{"compound": "C4H10N3O5P", "space_group": "P-1", "method": "r2SCAN+rVV10", "calculated smallest valence-to-conduction band separation at the same k-point [eV]": 3.39}
{"compound": "diamond cubic Si", "space_group": "Fd-3m", "system": "N on Si's site next to Zn on Si's site", "method": "r²SCAN", "complex binding energy (> 0 is attractive) for (N_Si–Zn_Si)^0 from N_Si^+ + Zn_Si^- [eV]": 1.78, "complex binding energy (> 0 is attractive) for (N_Si–Zn_Si)^- from N_Si^0 + Zn_Si^- [eV]": 1.85}
{"compound": "AsSc2", "space_group": "P4/nmm", "method": "r²SCAN", "slope of ln(magnetic moment) vs. ln(volume)": 1.51, "hydrostatic bulk modulus [GPa]": 88.6}
{"compound": "LiGaSeS", "space_group": "Cc", "method": "r²SCAN", "B/G": 2.01, "vl [km/s]": 4.50, "shear wave velocity [km/s]": 2.46, "average speed of sound [km/s]": 2.74, "Debye temperature [K]": 293, "glass limit of κ_lat [W m⁻¹ K⁻¹]": 0.68}
{"compound": "melt-quenched amorphous Si-Al-Y-Mg-O-N (cation ratio Si:Al:Y:Mg = 54:25:11:10, N/(N+O) = 0.06)", "method": "r²SCAN", "remark": "a learned potential made the glass", "E_form [eV/atom]": -2.931}
{"compound": "ordered In0.25Ga0.75", "space_group": "P4mm", "system": "magnesium atom occupying an indium lattice site (Mg_In), sublattice concentration 1/8", "method": "GGA-PBEsol", "a-axis length [Å]": 4.119, "lattice parameter c [Å]": 4.629, "average of the 12 shortest interatomic distances from the doping site [Å]": 2.962, "relative change in volume per atom [%]": -1.000}
{"compound": "TiPdAl", "space_group": "P63/mmc", "system": "(10-10) surface, ending in PdAl over 2 Ti", "method": "r²SCAN", "average surface formation energy [J m⁻²]": 2.07, "mean tensile surface stress τ (in-plane average) [N/m]": 3.3}
{"compound": "MgTa2S4", "space_group": "P-3m1", "method": "r2SCAN+rVV10", "theoretical density [g cm⁻³]": 6.98, "E_hull (compound itself excluded from the hull) [meV per atom]": 144, "cohesive energy Ec [eV/atom]": 5.66}
{"compound": "BCo", "space_group": "P6_3/mmc", "system": "using the IrB cell parameters", "method": "MS-PBEl", "remark": "doubtful", "average DOS within approximately ±0.2 eV of the Fermi level [states/eV per atom]": 0.355, "average Fermi velocity [10⁵ m/s]": 2.620, "maximum local spin moment [μB]": 0.005}
{"compound": "AgF4Ni", "space_group": "Cmmm", "method": "GGA-PBEsol", "ΔHf [eV/atom]": -1.4}
{"compound": "Al4BaO7", "space_group": "Pnma", "system": "electron carriers", "method": "r2SCAN + SOC", "(PF/τ)_max (300 K) [×10¹⁰ W/(m K² s)]": 2.7, "(PF/τ)_max (900 K) [×10¹⁰ W/(m K² s)]": 14}
{"compound": "Mg2HgCdSe4", "space_group": "I-42m", "method": "DD-RSH-CAM with spin-orbit coupling", "calculated energy gap [eV]": 2.5}
{"compound": "Al4P2Sr3", "space_group": "P-4m2", "system": "spin-restricted", "method": "r²SCAN", "theoretical density [g cm⁻³]": 3.13, "cohesive energy Ec [eV/atom]": 3.65, "electronic DOS g(EF) [per eV per atom]": 0.135}
{"compound": "C10H11CrNO2", "space_group": "P21/m", "method": "r2SCAN+rVV10", "mean N Bader volume [Å3]": 12.2, "mean H Bader volume [Å3]": 6.3, "mean Cr Bader volume [Å3]": 9.0, "mean C Bader volume [Å3]": 10.8, "mean O Bader volume [Å3]": 18.9}
{"compound": "LaYRu", "space_group": "P-62m", "method": "r²SCAN", "optical absorption per unit volume of a small spherical particle in water between 400 and 700 nm [μm²/μm³]": 12, "optical absorption per unit volume of a small spherical particle in water between 700 and 1350 nm [μm²/μm³]": 3.9}
{"compound": "Ni2RhSe6", "space_group": "C2/m", "method": "r2SCAN+rVV10", "remark": "metallic, and in good metals electrons carry most of the heat", "B/G": 2.10, "vl [km/s]": 3.86, "shear wave velocity [km/s]": 2.08, "average speed of sound [km/s]": 2.32, "Debye temperature [K]": 262, "glass limit of κ_lat [W m⁻¹ K⁻¹]": 0.64}